Simulation summary

At the DFT-r2SCAN level, Ba2CuAl4Si3 (P-4m2) shows a volume of 21.3 Å³/atom.

At the DFT-r2SCAN level, the (10-1) surface of Pt3Si4 (C2/m) shows a surface energy of 1.17 J/m2.